DFT results

crystal  symmetry  functional  result
WSiC2  P3m1  DFT-PBEsol  volume of the unit cell (12 atoms) 138.1 Å³
Zr3Bi2Te  #63  r²SCAN+rVV10  volume of the unit cell 586.8 Å³; number of atoms in the cell 24; volume per atom 24.45 Å³
Cu(NO3)2 (copper(II) nitrate)  #15  r²SCAN+rVV10  volume of the unit cell (36 atoms) 497.9 Å³
Co3Ir  #38  DFT (r2SCAN)  volume of the unit cell 282.7 Å³; number of formula units Z 6
Ga15RhON15  #8  DFT (r2SCAN)  volume of the unit cell (Z = 2) 739.8 Å³
Ga3ScO6  R-3  GFN1-xTB (tight binding)  volume of the unit cell (hexagonal axes) 615.5 Å³; number of formula units Z 6; volume per atom 10.26 Å³
BiScSnO5  Pna21  r²SCAN+rVV10  volume of the unit cell (32 atoms) 409.3 Å³; volume per atom 12.79 Å³
rocksalt yttrium monoselenide  -  DFT (r2SCAN)  volume of the unit cell (Z = 4) 191.0 Å³; volume per atom 23.88 Å³
TiPt2NiSi4  Pm  DFT-PBE  volume of the unit cell 118.3 Å³; number of atoms in the cell 8
C15 ScIr2  Fd-3m  DFT (r2SCAN)  volume of the unit cell (24 atoms) 398.4 Å³
L12 titanium trialuminide  #221  DFT (LDA)  volume of the unit cell 59.75 Å³; number of atoms in the cell 4; volume per atom 14.94 Å³
ordered AlP0.5Sb0.5  #156  r²SCAN+D3(BJ)  volume of the unit cell (4 atoms) 97.45 Å³